With SevenNet-l3i5 (machine-learned potential), we obtain for Zr3PO in R-3 (R-3 order with 62% unlike pairs) a total energy with respect to the R-3 configuration with 25% unlike-atom pairs of 65.61 meV/atom.